CdCl₂/BiOBr bilayer by HSE06 with r2SCAN's spin-orbit shift → computed band gap of BiOBr 3.08 eV, computed band gap of CdCl₂ 5.39 eV
monoclinic BaBi₂Ru₈O₂₄ (P2₁/m) by r2SCAN+rVV10 → total magnetic moment per atom 0.00 μB per atom
hexagonal VMoSe₄ (P-6m2) by r2SCAN+rVV10 → electron effective mass m* 1.20 m_0
melt-quenched amorphous TiHfBaOx (Ti:Hf:Ba = 74:19:7) by r2SCAN+rVV10 (remark: a learned potential made the glass) → average Z*(Ba) 2.98 e, average Z*(Hf) 5.37 e, average Z*(O) -2.58 e, average Z*(Ti) 5.06 e